DFT results

PtPd2Nb2 (Immm) by DFT-r2SCAN → R at λ = 450 nm 53 %, R at λ = 550 nm 54 %, R at λ = 633 nm 56 %, R at λ = 650 nm 56 %
NiY2Ge (P21/m) by DFT-r2SCAN → R at λ = 450 nm 43 %, R at λ = 550 nm 52 %, R at λ = 633 nm 49 %, R at λ = 650 nm 49 %
Pt2HfGe (Cmcm) by DFT-r2SCAN → R at λ = 450 nm 50 %, R at λ = 550 nm 50 %, R at λ = 633 nm 48 %, R at λ = 650 nm 47 %
ScBaO3 (Pm-3m) by DFT-r2SCAN → R at λ = 450 nm 3 %, R at λ = 550 nm 3 %, R at λ = 633 nm 11 %, R at λ = 650 nm 13 %